At the DFT-r2SCAN level, Hf8Pd11 (space group No. 123) shows a total spin moment per formula unit of 0.00 μB.

At the DFT-r2SCAN level, WMo2GaSi5 (space group No. 5) shows a total magnetic moment of 0.00 μB per formula unit.